Computed values

Compound  Symmetry  Functional  Remark  Total spin moment [μB/formula unit]
Li2PdSi3  P6_3/mmc, #194  DFT (r2SCAN)  -  0.00
MnGeF6  P-1, #2  DFT (PBEsol)  -  0.00
Sr2FeTaO6  P4/mmm, #123  LAK  other calculations of this phase find no net moment  4.9
NaFe3Pd2O9  R-3c, #167  r²SCAN+U  -  0.00
Sr2ZnO3  C2/c  DFT (r2SCAN)  -  0.00
MgMnAl2O6  R3  DFT (r2SCAN)  -  3.0
GdPt5Al2  I4/mmm, #139  LDA+U+SOC  another spin order may be lower  7.00
La2SbAs  R-3m, #166  r²SCAN+rVV10  -  0.00
Ba3ScRhBi4  P2_12_12_1, #19  DFT (r2SCAN)  -  0.00
Cd2MnO4  Fmmm  hybrid DFT (HSE06)  -  0.00
NaWPN4  I-4, #82  DFT (PBE)  -  0.00
Ni6CuZn3  P21/m  DFT (r2SCAN)  the magnetic order is undecided  0.00
WVSb2  P-6m2, #187  rSCAN  another spin order may be lower  1.09
Ti2NbZn  I4/mmm  DFT (r2SCAN)  the magnetic order is undecided  0.66
LaNi2H4  P6/mmm, #191  DFT (r2SCAN)  the magnetic order is undecided  0.90
CrRu5Al4  P4/mmm  hybrid DFT (HSE06)  other calculations of this phase find no net moment  1.82
rock-salt CrC  -  optB88-vdW  other calculations of this phase find no net moment  1.42
ScTcSn4  I4/mcm  DFT (r2SCAN)  -  0.00
Mn3Au5  C2/m, #12  DFT (r2SCAN)  -  0.00
Y2CBr2  P-3m1, #164  r²SCAN+D4  -  0.00
Hf2ZrCo2Si3  Cmcm  DFT (r2SCAN)  -  1.42
Fe4PtMn3  C2/m, #12  DFT (r2SCAN)  another spin order may be lower  20.21
orthorhombic CaHfO3  Pnma, #62  r²SCANh  -  0.00
MgRu2O6  P-31m, #162  DFT (r2SCAN)  -  0.00
V3Al  Pm-3n, #223  WC  -  0.00
Na2TeO4  Imma  hybrid DFT (HSE06)  -  0.00
Ni2P2O7  C2/c, #15  r²SCAN+U  -  0.00
Ta9As  Cmcm, #63  r²SCAN+rVV10  -  0.00
Eu2HfO4  I4/mmm, #139  r²SCAN+rVV10  -  14.0
Cs7Rb  Fm-3m, #225  DFT (r2SCAN)  -  0.00
Sc2Cr3O12  R32  r²SCAN+U  -  0.00
V3BC2  C2/m, #12  DFT (r2SCAN)  -  0.00